{"compound": "monoclinic EuKGeS4", "space_group": "P2_1", "method": "vdW-DF3-opt2", "cell volume V [Å³]": 351.1, "number of formula units Z": 2, "volume per atom [Å³]": 25.08}
{"compound": "orthorhombic W3O8", "space_group": "Pbam", "method": "r2SCAN", "cell volume V [Å³]": 551.3, "number of formula units Z": 4, "volume per atom [Å³]": 12.53}
{"compound": "monoclinic In3Cs2I2Br3", "space_group": "C2/m", "method": "SevenNet-0 (machine-learned potential)", "remark": "doubtful: it relaxed to a cell whose proportions differ from the given one's by over 8%", "cell volume V [Å³]": 924.7, "number of atoms in the cell": 20}
{"compound": "cubic SnCdAu", "space_group": "F-43m", "method": "r2SCAN", "cell volume V [Å³]": 281.3, "number of atoms in the cell": 12, "volume per atom [Å³]": 23.44}
{"compound": "ludlamite H8Fe3P2O12", "method": "PBEsol", "cell volume V [Å³]": 438.1, "number of formula units Z": 2}
{"compound": "312 MAX phase SnTi3C2", "method": "r2SCAN", "cell volume V [Å³]": 159.2, "number of formula units Z": 2}
{"compound": "monoclinic In3BN2As2", "space_group": "Cm", "method": "r2SCAN", "cell volume V (16 atoms) [Å³]": 285.7}
{"compound": "orthorhombic AlIn6As4Sb3", "space_group": "Imm2", "method": "LDA", "cell volume V (Z = 2) [Å³]": 820.9, "volume per atom [Å³]": 29.32}
{"compound": "Ba2PtSe", "space_group": "R-3m", "method": "r2SCAN", "cell volume V (hexagonal axes) [Å³]": 416.6, "number of atoms in the cell": 12, "volume per atom [Å³]": 34.72}
{"compound": "Heusler MnRh2Ge", "space_group": "Fm-3m", "method": "revPBE+D3", "cell volume V (Z = 4) [Å³]": 213.4}
{"compound": "monoclinic GaIr4Ta2Sr2", "space_group": "C2/m", "method": "PBE", "cell volume V (18 atoms) [Å³]": 400.4}
{"compound": "tetragonal CuSr", "space_group": "I4/mmm", "method": "HSE06", "cell volume V [Å³]": 542.5, "number of atoms in the cell": 16}
{"compound": "Sn3Ge", "space_group": "C2/m", "method": "PBE", "cell volume V [Å³]": 419.4, "number of atoms in the cell": 16}
{"compound": "monoclinic Ca2SiSe2S2", "space_group": "Cc", "method": "r2SCAN", "cell volume V (Z = 4) [Å³]": 687.5}
{"compound": "SbGaN2", "space_group": "P-4m2", "method": "PBE", "cell volume V (4 atoms) [Å³]": 60.42}
{"compound": "monoclinic Sn2AuLa", "space_group": "P2_1/m", "method": "r2SCAN", "cell volume V (8 atoms) [Å³]": 213.3, "volume per atom [Å³]": 26.66}
{"compound": "rhombohedral MoZrC2", "space_group": "R3m", "method": "r2SCAN", "cell volume V (hexagonal axes) [Å³]": 346.6, "number of atoms in the cell": 24}
{"compound": "orthorhombic Nb2CaO4", "space_group": "Pbcm", "method": "HSE06", "cell volume V [Å³]": 349.2, "number of atoms in the cell": 28}
{"compound": "hexagonal CuCsSe", "space_group": "P6_3/mmc", "method": "HSE06", "cell volume V (6 atoms) [Å³]": 173.7, "volume per atom [Å³]": 28.95}
{"compound": "Au2AlGaS4", "space_group": "I-4", "method": "PET-OMAD-S (machine-learned potential)", "cell volume V (16 atoms) [Å³]": 330.5}
{"compound": "monoclinic NbAlCa2O6", "space_group": "C2/m", "method": "PBEsol", "cell volume V [Å³]": 220.7, "number of formula units Z": 2}
{"compound": "tetragonal Al5Mn2Lu", "space_group": "I4/mmm", "method": "PET-OMat-S (machine-learned potential)", "cell volume V (16 atoms) [Å³]": 253.8}
{"compound": "CsP2BiSe6", "space_group": "P21", "method": "PBE", "cell volume V (Z = 2) [Å³]": 641.4}
{"compound": "ThRh3", "space_group": "Pm-3m", "method": "PET-MAD (a learned potential that was trained on r2SCAN), at its own relaxed structure and not DFT's", "cell volume V [Å³]": 69.20, "number of atoms in the cell": 4, "volume per atom [Å³]": 17.30}
{"compound": "tetragonal MgLuNO", "space_group": "P4/mmm", "method": "r2SCAN", "cell volume V [Å³]": 47.48, "number of atoms in the cell": 4}
{"compound": "monoclinic PdLa2S5", "space_group": "P2_1/c", "method": "r2SCAN+rVV10", "cell volume V (32 atoms) [Å³]": 696.6, "volume per atom [Å³]": 21.77}
{"compound": "trigonal GaInTeO6", "space_group": "P312", "method": "HSE06", "cell volume V (Z = 1) [Å³]": 102.5, "volume per atom [Å³]": 11.39}
{"compound": "B1 zinc oxide", "method": "rev-vdW-DF2", "cell volume V [Å³]": 79.90, "number of atoms in the cell": 8, "volume per atom [Å³]": 9.988}
{"compound": "cubic LuLiCs2F6", "space_group": "Fm-3m", "method": "r2SCAN", "cell volume V (Z = 4) [Å³]": 670.4}
{"compound": "Ti5Mo4Al", "space_group": "P4/mmm", "method": "r2SCAN", "cell volume V (Z = 1) [Å³]": 159.1, "volume per atom [Å³]": 15.91}
{"compound": "monoclinic In3S4", "space_group": "C2/m", "method": "OFR2", "cell volume V [Å³]": 318.2, "number of atoms in the cell": 14, "volume per atom [Å³]": 22.73}
{"compound": "monoclinic thallium zinc phosphate", "space_group": "P2_1", "method": "HSE06", "cell volume V [Å³]": 436.0, "number of atoms in the cell": 28, "volume per atom [Å³]": 15.57}